DFT results

With r2SCAN+rVV10, we obtain for I41md TaP (001) with a Pm-3m LuMg (100) overlayer a ΔΦ (LuMg relative to TaP) of -1.31 eV.